Computed values

Ga<sub>6</sub>N<sub>2</sub>P<sub>2</sub>BiSb (P1)
functional: optB88-vdW
remark: doubtful: it includes the strain energy of another functional's geometry
mixing enthalpy with respect to Cm Ga<sub>3</sub>NPSb and Cm Ga<sub>3</sub>NPBi: 3.942 meV per atom